Calculated properties

Within DFT (r2SCAN), epsilon-bismuth(III) oxide is found to have a magnetic moment per formula unit of 0.00 μB.
LiZn2BS4 (I-42m) was studied in DFT (r2SCAN), where its magnetic moment per formula unit equals 0.00 μB.
Within DFT (r2SCAN), rhombohedral BaAgF$_{6}$ (R$\bar{3}$m) is found to have a magnetic moment per formula unit of 1.00 μB.
SrMnRhO6 (P312) was studied in DFT (r2SCAN), where its magnetic moment per formula unit equals 0.00 μB.
hexagonal Li$_{4}$H$_{3}$F (P$\bar{6}$m2) was studied in DFT (PBEsol), where its magnetic moment per formula unit equals 0.00 μB.
layered LiTiO$_{2}$ was studied in DFT (r2SCAN) (remark: the magnetic order is undecided), where its magnetic moment per formula unit equals 0.00 μB.
orthorhombic LaNiIn$_{4}$ (Cmcm) was studied in DFT (r2SCAN), where its magnetic moment per formula unit equals 0.00 μB.
4H-lead(II) iodide was studied in rev-vdW-DF2, where its magnetic moment per formula unit equals 0.00 μB.